Simulation summary

Rb₃CmF₈ (I4/mmm, No. 139) was studied in r2SCAN, where its conduction-band effective mass equals 17.00 m0. TlZnPdF₆ (Imma, No. 74) was studied in r2SCAN, where its electric field gradient (EFG) V_zz at thallium nuclei equals -6.47 ×10²¹ V/m², its η_Q(Tl) equals 0.20, its electric field gradient (EFG) V_zz at zinc nuclei equals -4.35 ×10²¹ V/m², its η_Q(Zn) equals 0.29, its magnitude of e²qQ/h at the Zn site equals 12.8 MHz and its highest zero-field quadrupole resonance frequency of the Zn nuclei equals 3.79 MHz. Within r2SCAN, LaMg₃Ga₂ (C2/m, No. 12) is found to have a second-order elastic constant C46 of 6.3 GPa. Within r2SCAN, MoCo3Ga2 (P4/mmm) is found to have an optical reflectivity R at 450 nm of 50 %, an optical reflectivity R at 550 nm of 52 %, an optical reflectivity R at 633 nm of 50 % and an optical reflectivity R at 650 nm of 51 %.